Calculated properties

crystal; space group; method; specific heat capacity at constant volume cV (T = 298 K) [J/g·K]
ZrTiO4; P2/c; r²SCAN; 0.541
AlTaO4; I4_1/a; r²SCAN; 0.374